First-principles data

Within r²SCAN+rVV10, a-Sb₅₉Se₂₇Te₁₄ (remark: a learned potential made the glass) is found to have a density of 5.827 g/cm³, a Young's modulus of 26.640 GPa, a mean coordination of 2.773, a mean bond length of 2.810 Å and a formation energy of -0.035 eV/atom.
Within EAM (force field), Pt₂MoW in P4/mmm is found to have a lowest optical phonon at the zone centre (negative if imaginary) of 64.94 cm⁻¹.
Within HSE06 hybrid DFT, the CdAg₂GeTe₄ (112) surface in I4̄ (outermost layer 3 Te, subsurface Ag₂CdGe, from the bulk band edges) is found to have a surface electron affinity of 4.82 eV.
Within r2SCAN meta-GGA, Sc6SeS5 in C2/m is found to have an elastic constant (C11) of 171 GPa, an elastic constant (C12) of 58.5 GPa, an elastic constant (C13) of 75.7 GPa, an elastic constant (C22) of 172 GPa, an elastic constant (C23) of 74.2 GPa and an elastic constant (C33) of 155 GPa.
Within HSE06 hybrid DFT, Al on Si's site next to N on O's site in HfSiO4 in I41/amd is found to have a metastable transition level above valence band (+1/0) of 1.68 eV, a metastable transition level below conduction band (+1/0) of 5.57 eV, a metastable transition level above valence band (0/-1) of 2.11 eV and a metastable transition level below conduction band (0/-1) of 5.13 eV.
Yb2AmSbO6 in P21/c was studied in r2SCAN meta-GGA, where its cohesive energy equals 5.34 eV/atom, its density equals 9.65 g/cm³ and its formation energy with spin-orbit coupling equals -2.745 eV/atom.
scheelite-type zirconium germanate (under biaxial strain of +4.5% in the (001) plane) was studied in GGA-PBEsol, where its lowest optical phonon at the zone centre (negative if imaginary) equals 160.9 cm⁻¹, its mean electronic relative permittivity equals 5.167, its long-wavelength refractive index (mean over directions) equals 2.273 and its birefringence (extraordinary less ordinary index) equals -0.076.
Sc2NiB6 in Pbam was studied in r2SCAN meta-GGA, where its interband ε2 (0.5 eV) equals 78, its interband ε2 (0.75 eV) equals 38, its interband ε2 (1 eV) equals 20, its interband ε2 (1.25 eV) equals 18, its interband ε2 (1.5 eV) equals 16 and its interband ε2 (2 eV) equals 14.
Within rev-vdW-DF2, HfS₃ (hafnium trisulfide) in P2₁/m (-1.5% uniaxial strain parallel to [010]) is found to have a calculated band gap of 0.92 eV. In the lab, unstrained HfS3 (ZrSe3 type, P21/m) shows an optical gap of 2.8 eV (optical absorption).
Within r2SCAN meta-GGA, Fr2KCdF6 in Fm-3m is found to have a mean spins with what they induce (Cd) of 0.33 μB and a mean spins with what they induce (F) of 0.11 μB.
A self-trapped hole (STH) in Ga₄HgSb₄Te in R3m was studied in r²SCAN+rVV10 (remark: no self-trapped carrier was found), where its trapping energy equals 0.00 eV.
NiMn₃Hf₂ in R3̄m was studied in r2SCAN meta-GGA, where its shear modulus equals 92.4 GPa, its Young's modulus equals 218 GPa, its Poisson ratio equals 0.18, its density equals 10.4 g/cm³, its hydrostatic bulk modulus equals 113 GPa and its universal anisotropy index equals 0.11.
Within r²SCAN+rVV10, a BaF₂(110) [Fm3̄m]/Na₃OCl(110) [Pm3̄m] stack is found to have a work of separation of 0.910 J/m², a shortest distance across of 2.24 Å and an interface dipole of 0.721 eV.
Co₇Se₈ in P3₁21 was studied in r2SCAN meta-GGA, where its volume equals 16.0 Å³ per atom.
Within r²SCAN+rVV10 with HSE06 band edges, fluorine substituting for tellurium in BeZn₃Te₄ in I4̄2m is found to have a zero phonon line (hole capture at charge 0) of 1.70 eV, a relaxation energy (hole capture at charge 0) of 0.95 eV, a mean phonon energy (hole capture at charge 0) of 17 meV, a lower bound on the Huang Rhys factor (hole capture at charge 0) of 56.2, a classical barrier to nonradiative capture (hole capture at charge 0) of 0.15 eV and an emission peak if radiative (hole capture at charge 0) of 0.75 eV.
Pt3ZrTeSe7 in P3m1 (+3% uniaxial strain along [11-20], other dimensions held) was studied in HSE06+D3(BJ), where its calculated band gap equals 0.00 eV.